When electron transport in monoclinic NbBr$_4$ [C2/m, No. 12] is calculated with HSE06 + spin-orbit coupling, the S at carrier concentration 1e+18 cm⁻³ and T = 300 K is -589 uV/K, the S at carrier concentration 1e+19 cm⁻³ and T = 300 K is -392 uV/K, the S at carrier concentration 1e+20 cm⁻³ and T = 300 K is -204 uV/K and the S at carrier concentration 1e+21 cm⁻³ and T = 300 K is -65 uV/K.

When electrons in GeSiSe3 [C2/m] is calculated with r2SCAN + spin-orbit coupling (remark: The undoped crystal's own electrons and holes change the coefficient by 10 μV/K or more up to 10¹⁸ per cm³ at 900 K, and the second set's often at heavier doping and lower temperature too. Those values hang on the gap, and on giving electrons and holes the same relaxation time. r2SCAN usually makes a gap too narrow. HSE06 gives these bands a gap of 1.55 eV), the S at carrier concentration 1e+18 cm⁻³ and T = 300 K is -430 uV/K, the S at carrier concentration 1e+19 cm⁻³ and T = 300 K is -236 uV/K, the S at carrier concentration 1e+20 cm⁻³ and T = 300 K is -78 uV/K and the S at carrier concentration 1e+21 cm⁻³ and T = 300 K is -37 uV/K.